Task: estimate the DFT (LDA) result for RuPdNiSi6 (P3m1).
Answer: unit cell volume 128.6 Å³ and number of formula units Z 1

Q: What does DFT (r2SCAN) give for AcRh2Ga2 (P4/nmm)?
A: The cell volume V (Z = 2) is 196.3 Å³ and the volume per atom is 19.63 Å³.

Task: estimate the Stillinger-Weber (force field) result for Cd2Hg2ZnSe5 (I-4m2).
Answer: unit-cell volume 536.0 Å³ and number of formula units Z 2

Q: What does DFT (r2SCAN) give for MoCrAl2B2 (Amm2)?
A: The volume of the unit cell is 130.6 Å³, the number of atoms in the cell is 12 and the volume per atom is 10.88 Å³.

Task: estimate the CHGNet 0.3.0 (machine-learned potential) result for hexagonal close-packed Al.
Answer: unit cell volume (2 atoms) 33.27 Å³ and volume per atom 16.64 Å³

Q: What does PET-OMAD-S (machine-learned potential) give for ordered PtGeTe0.5Se0.5 (P21)?
A: The unit cell volume (12 atoms) is 232.7 Å³ and the volume per atom is 19.39 Å³.

Q: What does DFT (r2SCAN) give for LaCr2B6 (Immm)?
A: The cell volume V is 173.9 Å³ and the number of atoms in the cell is 18.

Task: estimate the PET-OMAD-S (machine-learned potential) result for Pt3Al (Pm-3m).
Answer: conventional cell volume (4 atoms) 57.99 Å³

Task: estimate the DFT (r2SCAN) result for Li3SrOsN3 (R-3).
Answer: unit cell volume (hexagonal axes, 48 atoms) 584.6 Å³

Q: What does DFT-PBEsol give for Hf3ScP4 (P3m1)?
A: The unit cell volume is 142.3 Å³ and the number of atoms in the cell is 8.

Task: estimate the DFT-PBE result for NiScTaO5 (Cmc21).
Answer: cell volume V 406.7 Å³ and number of formula units Z 4

Q: What does r²SCAN+rVV10 give for KBH4 (P63mc)?
A: The unit-cell volume is 134.8 Å³, the number of atoms in the cell is 12 and the volume per atom is 11.23 Å³.

Task: estimate the hybrid DFT (HSE06) result for BaAl2HfO6 (R-3).
Answer: volume of the conventional unit cell (hexagonal axes, Z = 3) 426.4 Å³ and volume per atom 14.21 Å³

Task: estimate the HISS result for TaVIr2O8 (Immm).
Answer: unit cell volume (Z = 2) 253.9 Å³

Q: What does DFT-PBEsol give for Na2AuSn (F-43m)?
A: The cell volume is 335.6 Å³ and the number of formula units Z is 4.

Task: estimate the DFT (r2SCAN) result for ScHf2N (P2/m).
Answer: unit-cell volume 1354 Å³ and number of atoms in the cell 80

Q: What does DFT-PBEsol give for MnIrGa2 (I4/mmm)?
A: The unit cell volume (Z = 2) is 108.3 Å³.

Q: What does DFT-PBEsol give for Mg3Cu3As4 (P-43m)?
A: The unit cell volume is 196.3 Å³, the number of atoms in the cell is 10 and the volume per atom is 19.63 Å³.

Q: What does DFT (r2SCAN) give for In4S4TeSe (Imm2)?
A: The volume of the unit cell is 635.0 Å³, the number of formula units Z is 2 and the volume per atom is 31.75 Å³.

Task: estimate the DFT (r2SCAN) result for NiPtCuSn (Pmmm).
Answer: cell volume V 57.16 Å³ and number of formula units Z 1

Q: What does DFT (r2SCAN) give for SiP (R3m)?
A: The volume of the unit cell (hexagonal axes) is 257.4 Å³ and the number of atoms in the cell is 12.

Task: estimate the DFT-PBEsol result for Y2PdSe (R-3m).
Answer: unit cell volume (hexagonal axes, Z = 3) 282.1 Å³

Task: estimate the r²SCAN+rVV10 result for SrCu2SiSe4 (I-42m).
Answer: cell volume 359.4 Å³, number of formula units Z 2 and volume per atom 22.46 Å³

Q: What does HSE12s+SOC give for ordered Cu2GeSe0.5S0.5Te2 (Cm)?
A: The conventional cell volume (24 atoms) is 594.4 Å³.